First-principles data

the plutonium vanadium oxide Pu6VO12 (R-3) was studied in r2SCAN, where its net magnetic moment per f.u. equals 29.00 μB.
Within optB86b-vdW, the calcium palladium bromide Ca2PdBr2 (P-3m1) is found to have a net magnetic moment per f.u. of 0.00 μB.